Calculated properties

orthorhombic Rb2Al2Si3O10 in Fdd2, #43, at 300 K by DFT (r2SCAN) => upper cut-off frequency enclosing 50% of the integrated spectral thermal conductivity κ(ω) for 100 nm grains 224 cm-1, upper cut-off frequency enclosing 90% of the integrated spectral thermal conductivity κ(ω) for 100 nm grains 571 cm-1